DFT results

According to SevenNet-0 (machine-learned potential), C15b HfNi5 has a unit cell volume of 296.4 Å³ and a number of formula units Z of 4.

According to r²SCAN, Hg10Te9 (space group R3m) has a unit cell volume (hexagonal axes) of 2021 Å³, a number of formula units Z of 3 and a volume per atom of 35.46 Å³.

At the rVV10 level, C4H12Si (space group Pnma) shows a unit cell volume of 612.7 Å³ and a number of atoms in the cell of 68.

According to r2SCAN+D3(BJ), Zr2TeSe3Cl4 (space group Cm) has a unit cell volume (Z = 2) of 519.7 Å³.

According to PET-OMat-S (machine-learned potential), Ru2Co5Ni (space group P4/mmm) has a unit cell volume of 92.69 Å³ and a number of formula units Z of 1.

At the r²SCAN level, Mn4C5 (space group I4/m) shows a unit cell volume of 166.0 Å³, a number of atoms in the cell of 18 and a volume per atom of 9.221 Å³.

According to r²SCAN, NaSi2As3 (space group P42/nmc) has a unit cell volume of 1169 Å³ and a number of formula units Z of 8.

According to r²SCAN, Ba4PtGa2 (space group R-3m) has a unit cell volume (hexagonal axes) of 888.9 Å³ and a number of formula units Z of 3.

At the r2SCAN+rVV10 level, calcium dichloride (space group P-3m1) shows a unit cell volume of 82.74 Å³ and a number of formula units Z of 1.

According to r²SCAN, KRuIO6 (space group P312) has a unit cell volume (Z = 1) of 139.9 Å³ and a volume per atom of 15.54 Å³.

At the LAK level, sodium lanthanum titanate (space group P4/mmm) shows a unit cell volume of 119.9 Å³ and a number of formula units Z of 1.

At the DFT-LDA level, VGe2As (space group R3m) shows a unit cell volume (hexagonal axes, Z = 3) of 207.2 Å³ and a volume per atom of 17.27 Å³.

According to r2SCAN+rVV10, Li2Ga2TeSe3 (space group C2) has a unit cell volume of 391.7 Å³ and a number of formula units Z of 2.

According to r²SCAN, Ti3Mo2 (space group R-3m) has a unit cell volume (hexagonal axes, Z = 3) of 240.9 Å³.

At the r²SCAN level, NaLi2Au2 (space group P4/mbm) shows a unit cell volume of 175.4 Å³, a number of formula units Z of 2 and a volume per atom of 17.54 Å³.

At the HSE level, BiGaO3 (space group Cm) shows a unit cell volume (Z = 2) of 131.8 Å³.

According to GGA-PBEsol, CdCePd (space group P-62m) has a unit cell volume of 195.8 Å³ and a number of atoms in the cell of 9.

According to GGA-PBEsol, Ti2CSn MAX phase (space group P63/mmc) has a unit cell volume of 116.4 Å³, a number of atoms in the cell of 8 and a volume per atom of 14.55 Å³.

According to r²SCAN, Ti4RhCu (space group P4/mmm) has a unit cell volume (6 atoms) of 91.72 Å³.

According to GGA-PBEsol, CsBe4P3 (space group P4/mmm) has a unit cell volume of 132.4 Å³ and a number of atoms in the cell of 8.

At the PET-OMAD-S+D3(BJ) (machine-learned potential) level, GeO2 (space group Pccn) shows a unit cell volume (Z = 8) of 380.3 Å³.

According to DFT-LDA, Pd2Cd3 (space group P-3m1) has a unit cell volume of 91.92 Å³, a number of formula units Z of 1 and a volume per atom of 18.38 Å³.

At the rev-vdW-DF2 level, ScTeI (space group Pmmn) shows a unit cell volume (6 atoms) of 199.5 Å³.

At the PET-OMat-S (machine-learned potential) level, scheelite-type strontium molybdate(VI) (space group I41/a) shows a unit cell volume (24 atoms) of 363.6 Å³.

At the mBEEF level, WNi3Zn2 (space group P4/mmm) shows a unit cell volume of 72.00 Å³ and a number of formula units Z of 1.

According to r2SCAN+rVV10, C15H24CrN3 (space group R3) has a unit cell volume (hexagonal axes) of 1107 Å³, a number of atoms in the cell of 129 and a volume per atom of 8.580 Å³.

At the r²SCAN level, LaIr3PtBe4 (space group I4mm) shows a unit cell volume of 253.8 Å³, a number of atoms in the cell of 18 and a volume per atom of 14.10 Å³.

At the r²SCAN level, Cs2SrI4 (space group I4/mmm) shows a unit cell volume (Z = 2) of 790.2 Å³.

At the SevenNet-0+D3(BJ) (machine-learned potential) level, zinc indium selenide (space group Aem2) shows a unit cell volume of 749.5 Å³ and a number of atoms in the cell of 28.

At the CHGNet 0.3.0 (machine-learned potential) level, CaCu5-type LaCu5 shows a unit cell volume of 94.55 Å³ and a number of formula units Z of 1.

At the EAM (force field) level, L12 Pt3Mg shows a unit cell volume (4 atoms) of 62.42 Å³.

According to DFT-LDA, ytterbium monoarsenide (space group Fm-3m) has a unit cell volume (Z = 4) of 177.8 Å³.